Calculated properties

Calculations on CaWN2 (P63/mmc) with r2SCAN yield a m_h* along the heaviest direction of 0.86 mₑ, a density of states effective mass of holes m_dh of 0.28 mₑ, a splitting between the top two valence bands at the VBM of 1.07 eV, a minimum VB1–VB2 splitting over states near the VBM of 0.69 eV and a limited electron DOS mass of 1.15 mₑ.